DFT results

AgPt4Te8 (silver platinum telluride) (space group F-43m, cubic) | r²SCAN+rVV10 | elastic tensor component C11 77.1 GPa | elastic tensor component C12 49.0 GPa | elastic tensor component C44 27.7 GPa
Sr2AuSi (space group P21/m) | r²SCAN | elastic tensor component C46 0.3 GPa
Bi6ZrO8(PO4)2 (space group C2) | r²SCAN | elastic tensor component C11 87.9 GPa | elastic tensor component C12 27.7 GPa | elastic tensor component C13 47.0 GPa | elastic tensor component C22 157 GPa | elastic tensor component C23 32.1 GPa | elastic tensor component C33 131 GPa
AgSnNb2S4 (space group P-3m1) | r²SCAN | elastic tensor component C11 152 GPa | elastic tensor component C12 43.3 GPa | elastic tensor component C13 36.5 GPa | elastic tensor component C33 228 GPa | elastic tensor component C44 10.6 GPa | elastic tensor component C14 0.2 GPa